At the Slack's formula on r²SCAN's elastic constants level, MgHg2CdS4 (I-42m) shows a lattice thermal conductivity at 300 K by Slack's formula of 0.8 W/(m K).